Computed values

We ran r2SCAN+rVV10 on BiCsO2 (Pbcm, no. 57) and found that its volume of the conventional unit cell (16 atoms) is 382.2 Å³ and its volume per atom is 23.89 Å³.

When Mg2TaN3 (C2/m) is calculated with HSE06 hybrid DFT, the volume of the conventional unit cell (Z = 4) is 248.4 Å³ and the volume per atom is 10.35 Å³.

When PdV8 (I4/mmm, no. 139) is calculated with BEEF-vdW, the conventional cell volume is 245.8 Å³ and the number of formula units Z is 2.

We ran PET-OMat-S+D3(BJ) (machine-learned potential) on GaIn3Se4 (P3m1, no. 156) and found that its volume of the unit cell is 224.6 Å³ and its number of formula units Z is 1.

When AlZrHf5As2 (Amm2, no. 38) is calculated with HSE06 hybrid DFT, the volume of the conventional unit cell is 354.0 Å³ and the number of atoms in the cell is 18.

We ran r2SCAN meta-GGA on Mo2Cu3Ga8 (I-43d) and found that its volume of the unit cell (104 atoms) is 1686 Å³.

When gold is calculated with GGA-PBE, the cell volume is 71.77 Å³ and the number of atoms in the cell is 4.

We ran GGA-PBEsol on Mg2PbHgTe4 (C2/m, no. 12) and found that its unit cell volume (16 atoms) is 448.3 Å³ and its volume per atom is 28.02 Å³.

We ran r2SCAN+U on Cu2FeAlO5 (P1) and found that its conventional cell volume (Z = 8) is 731.5 Å³.

We ran r2SCAN+rVV10 on Eu2PdGe (Amm2) and found that its cell volume V is 204.2 Å³ and its number of formula units Z is 2.

When GaCuU (P-62m, no. 189) is calculated with r2SCAN meta-GGA, the volume of the unit cell is 165.8 Å³ and the number of atoms in the cell is 9.

We ran r2SCAN meta-GGA on LiCd2Se2O7H (P2_1/c, no. 14) and found that its unit cell volume (Z = 4) is 687.4 Å³.

When MnY2S4 (Cmc2_1, no. 36) is calculated with r2SCAN meta-GGA, the cell volume (Z = 4) is 603.7 Å³ and the volume per atom is 21.56 Å³.

When LiScO2 (I41/amd) is calculated with r2SCAN+rVV10, the unit cell volume (16 atoms) is 160.5 Å³.

We ran MS0 on InMg (C2/m, no. 12) and found that its unit-cell volume is 184.6 Å³ and its number of atoms in the cell is 8.

We ran GGA-PBEsol on Ga4NSbPAs (I-4, no. 82) and found that its unit cell volume is 316.7 Å³ and its number of atoms in the cell is 16.

When LuFe2Si2 (I4/mmm) is calculated with r2SCAN meta-GGA, the volume of the unit cell is 142.1 Å³, the number of atoms in the cell is 10 and the volume per atom is 14.21 Å³.

When ZrSiC2 (P6_3mc, no. 186) is calculated with DFT-LDA, the unit cell volume (8 atoms) is 102.4 Å³.

When Np2ZnRb2S6 (C2/m, no. 12) is calculated with r2SCAN+rVV10, the volume of the conventional unit cell (22 atoms) is 628.1 Å³ and the volume per atom is 28.55 Å³.

When VYI5 (C2/m, no. 12) is calculated with r2SCAN+U+rVV10, the unit cell volume is 5309 Å³, the number of formula units Z is 20 and the volume per atom is 37.92 Å³.

We ran optB88-vdW on AlGa2InSe6 (R3, no. 146) and found that its unit cell volume (hexagonal axes) is 709.7 Å³, its number of formula units Z is 3 and its volume per atom is 23.66 Å³.

We ran r2SCAN meta-GGA on IrHfAg2O5 (Cmc2_1, no. 36) and found that its cell volume V (Z = 4) is 467.6 Å³ and its volume per atom is 12.99 Å³.

We ran r2SCAN+rVV10 on TlSmSi (Cmcm, no. 63) and found that its unit-cell volume is 291.4 Å³ and its number of atoms in the cell is 12.

We ran TM on rock-salt zinc telluride (Fm-3m, no. 225) and found that its unit cell volume (Z = 4) is 178.6 Å³.